Simulation summary

[r²SCAN] Sb_Si substitutional impurity at the WSi2(110)∥Si(111) interface, 1.95×10¹⁴ atoms/cm² (remark: a nearly equal site gives another shift; the Fermi level reaches a band edge; an idealized interface; this method failed its lab check): shift of the electron barrier (doped less clean) = -0.28 eV
[r²SCAN] Te substituting for Si at the C49-TiSi2(021)/Si(110) interface, 1.19×10¹⁴ atoms/cm² (remark: an idealized interface; this method failed its lab check): shift of the electron barrier (doped less clean) = -0.25 eV
[HSE] As_Si substitutional impurity at the NiSi(100)∥Si(111) interface, 1.3×10¹⁴ atoms/cm² (remark: a nearly equal site gives another shift; an idealized interface; the same calculation in r2SCAN failed its lab check): shift of the electron barrier (doped less clean) = -0.07 eV
[HSE] Al_Si substitutional impurity at the MoSi2(110)∥Si(111) interface, 1.95×10¹⁴ atoms/cm² (remark: an idealized interface; the same calculation in r2SCAN failed its lab check): shift of the electron barrier (doped less clean) = 0.24 eV